Simulation summary

compound & symmetry & theory & result \\
\hline
hexagonal LuGaO3 & #185 & r²SCAN & electron density-of-states effective mass 0.37 m0; effective conduction band density of states (300 K) 5.7e+18 cm⁻³; energy offset of the second conduction band from the first 1.07 eV; hole effective mass mh* 5.8 m0; mh* (DOS) 11 m0; effective density of states at the valence band edge at room temperature 9.3e+20 cm⁻³ \\
monoclinic Ca2CoTiO6 & #14 & r2SCAN+U & electron density-of-states effective mass 3.0 m0; effective conduction band density of states (300 K) 1.3e+20 cm⁻³; separation between the lowest conduction band and the next one of the same spin 0.00 eV; hole effective mass mh* 7.8 m0; mh* (DOS) 15 m0; effective density of states at the valence band edge at room temperature 1.5e+21 cm⁻³ \\
monoclinic CrPa(PO4)2 & #12 & r2SCAN+U & electron density-of-states effective mass 13 m0; effective conduction band density of states (300 K) 1.2e+21 cm⁻³; separation between the lowest conduction band and the next one of the same spin 0.20 eV; E_CBM(opposite spin) − E_CBM 0.49 eV; hole effective mass mh* 17 m0; mh* (DOS) 17 m0 \\
orthorhombic Sr(ClO4)2·9H2O & #63 & r2SCAN+rVV10 & electron density-of-states effective mass 0.54 m0; effective conduction band density of states (300 K) 1e+19 cm⁻³; energy offset of the second conduction band from the first 1.36 eV; hole effective mass mh* 19 m0; mh* (DOS) 16 m0; effective density of states at the valence band edge at room temperature 1.5e+21 cm⁻³ \\
monoclinic Ba3Ti4O9 & #5 & r2SCAN+U & electron density-of-states effective mass 4.5 m0; effective conduction band density of states (300 K) 2.4e+20 cm⁻³; separation between the lowest conduction band and the next one of the same spin 0.15 eV; hole effective mass mh* 4.8 m0; mh* (DOS) 4.1 m0; effective density of states at the valence band edge at room temperature 2.1e+20 cm⁻³ \\
cubic Ba2LaNbO6 & #201 & r²SCAN & electron density-of-states effective mass 1.6 m0; effective conduction band density of states (300 K) 4.9e+19 cm⁻³; energy offset of the second conduction band from the first 0.00 eV; hole effective mass mh* 4.1 m0; mh* (DOS) 9.9 m0; effective density of states at the valence band edge at room temperature 7.8e+20 cm⁻³ \\
monoclinic CuPtTeO6 & #15 & r²SCAN & electron density-of-states effective mass 5.6 m0; effective conduction band density of states (300 K) 3.3e+20 cm⁻³; separation between the lowest conduction band and the next one of the same spin 1.68 eV; hole effective mass mh* 2.7 m0; mh* (DOS) 5.2 m0; effective density of states at the valence band edge at room temperature 3e+20 cm⁻³ \\
monoclinic Ca3CePu2N6 & #12 & r²SCAN & electron density-of-states effective mass 7.9 m0; effective conduction band density of states (300 K) 5.6e+20 cm⁻³; separation between the lowest conduction band and the next one of the same spin 0.00 eV; E_CBM(opposite spin) − E_CBM 0.33 eV; hole effective mass mh* 1.4 m0; mh* (DOS) 2.6 m0 \\
rhombohedral K4Ho3BiTe8 & #166 & r2SCAN+rVV10 & electron density-of-states effective mass 1.2 m0; effective conduction band density of states (300 K) 3.3e+19 cm⁻³; energy offset of the second conduction band from the first 0.00 eV; hole effective mass mh* 0.69 m0; mh* (DOS) 1.3 m0; effective density of states at the valence band edge at room temperature 3.7e+19 cm⁻³ \\
monoclinic BaAg2SiTe2Se2 & #5 & r2SCAN+rVV10 & electron density-of-states effective mass 0.41 m0; effective conduction band density of states (300 K) 6.6e+18 cm⁻³; energy offset of the second conduction band from the first 1.51 eV; hole effective mass mh* 0.32 m0; mh* (DOS) 0.32 m0; effective density of states at the valence band edge at room temperature 4.5e+18 cm⁻³ \\
tetragonal CaMnMo2O8 & #119 & r2SCAN+U & electron density-of-states effective mass 1.5 m0; effective conduction band density of states (300 K) 4.8e+19 cm⁻³; separation between the lowest conduction band and the next one of the same spin 0.25 eV; hole effective mass mh* 4.6 m0; mh* (DOS) 4.0 m0; effective density of states at the valence band edge at room temperature 2e+20 cm⁻³ \\
monoclinic cadmium pyrosulfate & #14 & r²SCAN & electron density-of-states effective mass 0.66 m0; effective conduction band density of states (300 K) 1.4e+19 cm⁻³; energy offset of the second conduction band from the first 0.50 eV; hole effective mass mh* 7.2 m0; mh* (DOS) 10 m0; effective density of states at the valence band edge at room temperature 8e+20 cm⁻³ \\
GeTe2F12 & Pnnm & r²SCAN & electron density-of-states effective mass 1.7 m0; effective conduction band density of states (300 K) 5.7e+19 cm⁻³; energy offset of the second conduction band from the first 0.17 eV; hole effective mass mh* 3.3 m0; mh* (DOS) 5.4 m0; effective density of states at the valence band edge at room temperature 3.2e+20 cm⁻³ \\
monoclinic NiAuF6 & #15 & r2SCAN+U & electron density-of-states effective mass 4.8 m0; effective conduction band density of states (300 K) 2.6e+20 cm⁻³; separation between the lowest conduction band and the next one of the same spin 0.19 eV; E_CBM(opposite spin) − E_CBM 0.02 eV; hole effective mass mh* 8.0 m0; mh* (DOS) 8.7 m0 \\
ZrW2O8 & P-3m1 & r2SCAN+rVV10 & electron density-of-states effective mass 1.9 m0; effective conduction band density of states (300 K) 6.6e+19 cm⁻³; energy offset of the second conduction band from the first 0.00 eV; hole effective mass mh* 3.9 m0; mh* (DOS) 12 m0; effective density of states at the valence band edge at room temperature 1.1e+21 cm⁻³ \\
monoclinic LiMn(AsO4)(CO3) & #4 & r2SCAN+U & electron density-of-states effective mass 5.2 m0; effective conduction band density of states (300 K) 3e+20 cm⁻³; separation between the lowest conduction band and the next one of the same spin 0.30 eV; hole effective mass mh* 9.2 m0; mh* (DOS) 13 m0; effective density of states at the valence band edge at room temperature 1.2e+21 cm⁻³ \\